Calculated properties

C6H22Br4N2Sn in P-1; DFT (r2SCAN); calculated energy band gap: 4.46 eV
Ta2Ti3C4 in C2/m; DFT (r2SCAN); vib. free energy (50 K): 75 meV per atom; vib. free energy (100 K): 74 meV per atom; vib. free energy (200 K): 67 meV per atom; vib. free energy (298 K): 54 meV per atom; vib. free energy (600 K): -22 meV per atom; vib. free energy (1000 K): -177 meV per atom